Calculated properties

According to r²SCAN, antiperovskite AuRb3O has a unit cell volume (Z = 1) of 166.9 Å³.
At the PET-OMat-S (machine-learned potential) level, Sb2PCl [P3m1] shows a unit cell volume (12 atoms) of 332.1 Å³.